Calculated properties

When Pmn21 Ag3PS4(010) on Cmcm La3TaO7(110) is calculated with r²SCAN+rVV10 with HSE06 band edges, the hole barrier from the film into the substrate is 0.59 eV and the electron barrier from the substrate into the film is -2.04 eV.
We ran r²SCAN on Nb2GaC MAX phase in P63/mmc (at 300 K) and found that its 50% thermal conductivity accumulation frequency is 79 cm^-1 and its 90% thermal conductivity accumulation frequency is 212 cm^-1.
When conduction electrons in monoclinic SiPN$_3$ in P2$_1$ is calculated with HSE06 + SOC, the Seebeck coefficient S at T = 300 K and doping concentration 1e+18 cm⁻³ is -584 uV/K, the Seebeck coefficient S at T = 300 K and doping concentration 1e+19 cm⁻³ is -386 uV/K, the Seebeck coefficient S at T = 300 K and doping concentration 1e+20 cm⁻³ is -194 uV/K and the Seebeck coefficient S at T = 300 K and doping concentration 1e+21 cm⁻³ is -63 uV/K.
When monoclinic Zr$_2$TiC$_2$ in C2/m is calculated with r²SCAN, the atomic volume is 14.6 A^3/atom.
We ran r²SCAN on the (001) surface of ScSn2 in I41/amd (ending in Sc over Sn) and found that its workfunction is 3.31 eV.
When monoclinic SrCd$_2$Br$_5$Cl in Cm is calculated with MS1 (remark: doubtful), the direction-averaged hole mass m$_h$ (harmonic mean) is 2.627 m0.
We ran r²SCAN on orthorhombic Ba$_3$InN in Amm2 and found that its maximum local magnetic moment is 0.56 μB, its magnetization is 0.00 T, its absolute value of the spin polarization at E$_F$ is 0.00 % and its FM stabilisation energy against the most favourable competing order is -81 meV per magnetic atom.
We ran HSE on K2Zn3RuF12 in R-3m, rhombohedral and found that its computed band-gap energy is 2.59 eV.
When monoclinic Ge$_2$MoO$_6$ in C2/c is calculated with r²SCAN+U and HSE06, the ν of the strongest IR band is 858 cm^-1, the IR intensity of the most intense mode is 1579 km/mol, the sum of IR intensities is 8522 km/mol and the highest polar LO phonon frequency is 1008 cm^-1.
When monoclinic C$_{12}$H$_{10}$CuN$_4$O$_4$ in P2$_1$/c is calculated with HSE, the magnitude of the largest Cu magnetic moment within atomic spheres is 0.73 μB.
We ran r²SCAN on monoclinic CsKPb$_2$O$_3$ in C2 and found that its atomic volume is 24.7 A^3/atom.
We ran r²SCAN+U on tetragonal BaCr$_4$Sb$_2$O$_{12}$ in I4/m and found that its energy above the convex hull is 0.0 meV per atom, its ρ is 5.61 g cm⁻³ and its heat of formation with spin-orbit effects included is -2.298 eV atom⁻¹.